formula; space group; system; method; remark; result
Pb8Si7C; #160; -; HSE06; -; computed E_gap 0.00 eV
KLi4NbO5; #2; point defect V_Li, Wyckoff 2i, at 0.16 -0.0 0.38 in direct coordinates; HSE06; further charges may be stable; "(+/0) charge transition level above the VBM 0.52 eV; (+/0) charge transition level below the CBM 5.07 eV; (0/-) charge transition level above the VBM 1.00 eV; (0/-) charge transition level below the CBM 4.60 eV"
Ba2AlSbO6; #225; p-type transport; HSE06 with spin–orbit coupling; -; "Seebeck coefficient S at T = 300 K and doping concentration 1e+18 cm⁻³ 723 μV K⁻¹; Seebeck coefficient S at T = 300 K and doping concentration 1e+19 cm⁻³ 525 μV K⁻¹; Seebeck coefficient S at T = 300 K and doping concentration 1e+20 cm⁻³ 329 μV K⁻¹; Seebeck coefficient S at T = 300 K and doping concentration 1e+21 cm⁻³ 146 μV K⁻¹"
HfTiO4; #141; -; G0W0@r2SCAN (with r2SCAN's spin-orbit coupling added); -; "computed lowest direct G₀W₀ quasiparticle gap including SOC 5.88 eV; smallest vertical gap minus band gap by single-shot GW including spin-orbit effects 0.00 eV"
In7AsP6; #36; point defect H_i; the study of a defect (r2SCAN+rVV10, against HSE06's band edges); -; defect formation energy for a midgap Fermi level, minimized over the allowed atomic chemical potentials 1.65 eV
CaV2O6; #12; ε_[001] = +0.5%, uniaxial; PBEsol; -; computed E_gap 2.81 eV
FeRu on amorphous ZrO2; -; -; r2SCAN; a learned potential made the glass; "metal work function after separation from the dielectric 4.536 eV; work of adhesion W_ad for rigid separation 2.243 J/m2"
YNiF5; #15; -; r2SCAN+U; -; mean local plus induced spin moment per Ni atom 2 μB
ZrSeS/MoTeS van der Waals heterostructure; -; -; r2SCAN+rVV10 with HSE06 band edges; this method failed a lab check: barrier for holes; valence-band offset (MoTeS minus ZrSeS) 0.002 eV
PrAu2Al2; P4/nmm; -; r2SCAN; -; bulk modulus K 107 GPa
NaMgSb; #129; -; HSE06 with spin–orbit coupling; -; undoped Seebeck coefficient at 900 K in the density-of-states scattering model -180 μV K⁻¹
Pb2Cu(OH)2Cl3; #142; -; r2SCAN+rVV10 shifted to the HSE06 gap; -; "photon energy at which the direct absorption coefficient reaches 1 μm⁻¹ 3.45 eV; computed absorption onset energy minus bandgap 0.19 eV; photon energy at which the direct absorption coefficient reaches 10 μm⁻¹ 4.41 eV; α_dir(589 nm) 0.00 per μm; ideal PCE at 0.5 μm absorber thickness (direct transitions only) 1.5 %"
CsPaPt2Sb2; #164; -; r2SCAN+rVV10; -; "Cs-site V_zz -9.24 ×10²¹ V/m²; (V_xx − V_yy)/V_zz at the Cs site 0.00; abs(C_Q) for Cs 0.767 MHz; maximum cesium nuclear quadrupole resonance (NQR) frequency 0.164 MHz; Sb-site V_zz -11.5 ×10²¹ V/m²; (V_xx − V_yy)/V_zz at the Sb site 0.00"
Tl2CuI2F2; P-1; -; r2SCAN+rVV10 shifted to the HSE06 gap; -; "computed absorption onset energy minus bandgap 0.22 eV; photon energy at which the direct absorption coefficient reaches 10 μm⁻¹ 2.18 eV; α_dir(589 nm) 7.6 per μm; ideal PCE at 0.5 μm absorber thickness (direct transitions only) 22.3 %"
β-Be(OH)2; -; 300 K; r2SCAN; -; "phonon frequency at which cumulative κ_lat reaches 50% of the total 107 cm⁻¹; phonon frequency at which cumulative κ_lat reaches 90% of the total 272 cm⁻¹"
Y6Sc7Te14; #148; wavelength: 633, thickness: 10; r2SCAN, for the best-conducting or the mean polarisation; above a zero of ε1 at 1.84 eV that is too damped to count; lowest plasmon energy for the most conductive or the average polarisation 16.17 eV
ScZr2Cu; #71; -; r2SCAN; -; "CIE L* 79; CIELAB a* (+ red, − green) 0.00; CIELAB yellow-blue coordinate b* 1; CIE 1976 a,b chroma 1"
RbMoH2Cl8; #2; -; r2SCAN+U+rVV10; -; "effective mass of electrons in the layer plane 3.0 mₑ; electron effective mass for density of states calculations 2.6 mₑ; effective conduction band density of states (300 K) 1.1e+20 cm⁻³; CB1–CB2 separation within the CBM spin channel 0.11 eV; energy of the opposite-spin conduction band minimum above the CBM 0.79 eV; m_h* 6.7 mₑ"
InAl4P2Sb3; #8; -; HSE06; -; mean P–neighbor distance (4 nearest neighbors) 2.436 Å
PbB12H12; #159; -; r2SCAN; -; volume per atom 9.9 Å3/atom
Na2MgPb; P63/mmc; -; r2SCAN; -; "phonon free energy at 50 K 22 meV per atom; phonon free energy at 100 K 16 meV per atom; phonon free energy at 200 K -10 meV per atom; phonon free energy at 298 K -47 meV per atom; phonon free energy at 600 K -206 meV per atom; phonon free energy at 1000 K -476 meV per atom"
ScVC2; #194; -; r2SCAN; -; "abs(C_Q) for V 6.14 MHz; maximum vanadium nuclear quadrupole resonance (NQR) frequency 1.32 MHz; C-site V_zz 2.00 ×10²¹ V/m²; (V_xx − V_yy)/V_zz at the C site 0.00"
Ca2FeAuN; #123; -; r2SCAN; -; "Ca-3d N(E_F) per eV per Ca atom 0.83; Fe-3d N(E_F) per eV per Fe atom 0.87; Au-5d N(E_F) per eV per Au atom 0.038; N-2p N(E_F) per eV per N atom 0.12"
NbS2Cl2; #12; -; r2SCAN and r2SCAN+rVV10; -; low-frequency dielectric constant 6.3
Rb2Hg2SnTe4; C2/m; F on Te's site, site 4i at 0.49 0 0.25; r2SCAN+rVV10 with HSE06 band edges; -; "(+/-) charge transition level above the VBM 0.13 eV; (+/-) charge transition level below the CBM 0.61 eV"
CaTa2O6; C2/m; -; r2SCAN; -; "ΔE_hull 46 meV per atom; cohesive energy of the solid 7.14 eV atom⁻¹; D_calc 6.68 g/cm3; energy of formation including the spin-orbit interaction -3.241 eV atom⁻¹"
SrLaGe4; I-4m2; -; r2SCAN; -; "unscreened free-carrier plasma energy ħω_p 3.56 eV; minimum unscreened plasma energy over polarizations 2.98 eV; lowest plasmon energy ħω_pl 13.52 eV; negative of the ratio of the real to the imaginary part of the permittivity at 633 nm 0.01; absorptance averaged over the solar spectrum in the opaque limit 44 %; visible light transmittance of a 10 nm film 28 %"
LiGaSi; #216; 600 K; r2SCAN; -; "median mean free path of heat-carrying phonons 32 nm; median group velocity v_g of the heat carriers 3.3 km/s; κ-weighted median phonon relaxation time 6.8 ps"
LiAlGe5; #5; -; r2SCAN+rVV10; -; volume per atom 22.0 Å3/atom
Zn2GaTaN4; Pmn21; -; r2SCAN; signs depend on the cell's orientation; "d33 coefficient for second-harmonic generation -15.1 pm/V; d32 coefficient for second-harmonic generation 8.90 pm/V; d31 coefficient for second-harmonic generation 8.01 pm/V"
K2Se2O7; #15; free carriers (electrons); r2SCAN with spin–orbit coupling; -; "largest ratio of power factor to scattering time at 300 K 3.5 ×10¹⁰ W/(m K² s); largest ratio of power factor to scattering time at 600 K 9.2 ×10¹⁰ W/(m K² s); largest ratio of power factor to scattering time at 900 K 15 ×10¹⁰ W/(m K² s)"
amorphous 78HfO2–22MgO (mol%); -; -; r2SCAN+rVV10; a learned potential made the glass; "material density 8.588 g/cm3; modulus of elasticity 156.070 GPa; average cation coordination number 6.139; average bond distance 2.095 Å; formation energy -3.609 eV atom⁻¹"